{"compound": "amorphous TiO2", "system": "interstitial Fe, mean over sites", "method": "HSE06", "remark": "this method missed its lab check; a learned potential made the glass", "vertical charge transition level above the VBM, charge +4 to +3 [eV]": 2.31, "vertical CTL (+4 → +3) depth from the CBM [eV]": 1.94, "vertical charge transition level above the VBM, charge +3 to +2 [eV]": 3.36, "vertical CTL (+3 → +2) depth from the CBM [eV]": 0.88, "vertical charge transition level above the VBM, charge +2 to +3 [eV]": 1.26, "vertical CTL (+2 → +3) depth from the CBM [eV]": 2.98}
{"compound": "SiN₁.₃₃₃ glass", "system": "N interstitial (Nᵢ), mean across sites", "method": "HSE06", "remark": "this method missed its lab check in oxides; a learned potential made the glass; only 3 of 6 sites gave a value", "vertical charge transition level above the VBM, charge 0 to +1 [eV]": -0.06, "vertical CTL (0 → +1) depth from the CBM [eV]": 4.25}
{"compound": "Al₂O₃ glass", "system": "Al-site vacancy (VAl), mean across sites", "method": "HSE06", "remark": "this method missed its lab check; a learned potential made the glass; only 1 of 6 sites gave a value", "vertical charge transition level above the VBM, charge -2 to -1 [eV]": 0.79, "vertical CTL (-2 → -1) depth from the CBM [eV]": 4.88}
{"compound": "Si₂N₂O glass", "system": "O-site C (CO), mean across sites", "method": "HSE06", "remark": "this method missed its lab check in oxides; a learned potential made the glass", "vertical charge transition level above the VBM, charge -1 to 0 [eV]": 0.75, "vertical CTL (-1 → 0) depth from the CBM [eV]": 4.04, "vertical charge transition level above the VBM, charge -1 to -2 [eV]": 4.26, "vertical CTL (-1 → -2) depth from the CBM [eV]": 0.42, "vertical charge transition level above the VBM, charge -2 to -1 [eV]": 1.84, "vertical CTL (-2 → -1) depth from the CBM [eV]": 2.84}